Calculated properties

r²SCAN+rVV10 predicts that C₁₈H₁₂N₂S₂ in C2 has a unit-cell volume of 728.3 Å³ and a number of formula units Z of 2.

r²SCAN+rVV10 gives Cs₃In₂AlTe₆ in I4/mcm a volume of the unit cell of 1833 Å³ and a number of atoms in the cell of 48.

DFT-HSE06 gives Ni₇Ge in Fm-3m (remark: doubtful) a cell volume of 359.3 Å³ and a number of formula units Z of 4.

r²SCAN+rVV10 gives Al₂B₅N₄Sb₃ in R3m a cell volume V (hexagonal axes) of 524.0 Å³ and a number of atoms in the cell of 42.